Computed values

When tetragonal ZrTaFe<sub>2</sub> (P4/mmm) is calculated with PET-OMat-S (machine-learned potential), the min. optical phonon freq. at Γ (imag. as negative) is 93.02 cm-1. When L12 TiCo<sub>3</sub> (biaxial ε<sub>∥</sub> = -1.2%, (110) plane) is calculated with MEAM (force field), the min. optical phonon freq. at Γ (imag. as negative) is 174.5 cm-1. We ran optB88-vdW on tetragonal RuPt<sub>2</sub>Zn (P4/mmm) and found that its min. optical phonon freq. at Γ (imag. as negative) is 95.03 cm-1. When monoclinic KNa<sub>2</sub>TlBrCl<sub>3</sub> (Pm) (biaxial ε<sub>∥</sub> = -1.5%, (001) plane) is calculated with hybrid DFT (HSE06), the min. optical phonon freq. at Γ (imag. as negative) is 46.37 cm-1. When monoclinic Cu<sub>2</sub>ZnSnSe<sub>3</sub>Te (Cm) (biaxial ε<sub>∥</sub> = +1.2%, (001) plane) is calculated with DFT (r2SCAN), the min. optical phonon freq. at Γ (imag. as negative) is 57.00 cm-1. When rhombohedral Y<sub>2</sub>Sc<sub>2</sub>AlN<sub>5</sub> (R3m) (uniaxial strain ∥ [1-100]: -2%) is calculated with DFT (PBEsol), the min. optical phonon freq. at Γ (imag. as negative) is 102.8 cm-1. When tetragonal lanthanum carbide is calculated with SevenNet-0 (machine-learned potential), the min. optical phonon freq. at Γ (imag. as negative) is 184.6 cm-1. We ran PET-OMAD-S (machine-learned potential) on hexagonal Ti<sub>2</sub>GaSi (P6<sub>3</sub>/mmc) and found that its min. optical phonon freq. at Γ (imag. as negative) is 86.74 cm-1. When Ge2BO3Br (P321) is calculated with PET-OMAD-S (machine-learned potential), the min. optical phonon freq. at Γ (imag. as negative) is 71.90 cm-1, the mean phonon thermal conductivity κ<sub>ph</sub> at a temperature of 300 K is 0.901 W m-1 K-1, the lattice thermal conductivity perpendicular to the c axis at room temperature is 0.968 W m-1 K-1, the lattice thermal conductivity parallel to c (300 K) is 0.767 W m-1 K-1 and the mean phonon thermal conductivity κ<sub>ph</sub> at room temperature, excluding phonon-isotope scattering is 0.915 W m-1 K-1. We ran DFT (PBEsol) on tetragonal GeSi<sub>2</sub> (I4<sub>1</sub>/amd) and found that its min. optical phonon freq. at Γ (imag. as negative) is 96.14 cm-1, its mean phonon thermal conductivity κ<sub>ph</sub> at a temperature of 300 K is 56.44 W m-1 K-1 and its lattice thermal conductivity perpendicular to the c axis at room temperature is 63.85 W m-1 K-1. When orthorhombic VPd<sub>2</sub> (Immm) (under uniaxial strain of -2.4% in the [001] direction, other dimensions fixed) is calculated with DFT (r2SCAN), the min. optical phonon freq. at Γ (imag. as negative) is 143.7 cm-1. We ran PET-OMat-S (machine-learned potential) on tetragonal CaInAlSe<sub>4</sub> (I-4) and found that its min. optical phonon freq. at Γ (imag. as negative) is 56.11 cm-1. When orthorhombic yttrium orthotantalate (Cmc2<sub>1</sub>) is calculated with SevenNet-l3i5 (machine-learned potential), the min. optical phonon freq. at Γ (imag. as negative) is 66.52 cm-1. We ran PET-OMat-S (machine-learned potential) on tetragonal LaRhAs (I4<sub>1</sub>md) (biaxial ε<sub>∥</sub> = -2.25%, (001) plane) and found that its min. optical phonon freq. at Γ (imag. as negative) is 58.44 cm-1. When trigonal HfSiCSn (P3m1) is calculated with MACE-MPA-0 (machine-learned potential), the min. optical phonon freq. at Γ (imag. as negative) is 32.83 cm-1. We ran DFT (r2SCAN) on trigonal In<sub>2</sub>AlN<sub>3</sub> (P-3m1) and found that its min. optical phonon freq. at Γ (imag. as negative) is 115.9 cm-1, its mean phonon thermal conductivity κ<sub>ph</sub> at a temperature of 300 K is 8.094 W m-1 K-1, its lattice thermal conductivity perpendicular to the c axis at room temperature is 7.654 W m-1 K-1, its lattice thermal conductivity parallel to c (300 K) is 8.975 W m-1 K-1 and its mean phonon thermal conductivity κ<sub>ph</sub> at room temperature, excluding phonon-isotope scattering is 8.100 W m-1 K-1.